Computed values

At the HSE06 level, tetragonal magnesium germanium phosphide (MgGeP2) in I-42d, no. 122 shows a total magnetic moment of 0.00 μB/formula unit.
At the PBE level, trigonal NiMgO2 in P-3m1, no. 164 (remark: doubtful; another spin order may be lower) shows a total magnetic moment of 1.31 μB/formula unit.
At the r2SCAN level, rhombohedral Al3ZnPd4 in R-3m, no. 166 shows a total magnetic moment of 0.00 μB/formula unit.
According to r2SCAN, orthorhombic Be2NiW2Si in Cmcm, no. 63 has a total magnetic moment of 0.00 μB/formula unit.
According to r2SCAN, orthorhombic VCrBO4 in Pnma, no. 62 has a total magnetic moment of 0.00 μB/formula unit.
According to r2SCAN, AlZr31N32 in Pm-3m has a total magnetic moment of 0.00 μB/formula unit.
At the PBE level, monoclinic HfEu2O4 in P21/c, no. 14 shows a total magnetic moment of 14.0 μB/formula unit.
At the revPBE level, orthorhombic NiFeB2 in Imma, no. 74 (remark: another spin order may be lower) shows a total magnetic moment of 0.77 μB/formula unit.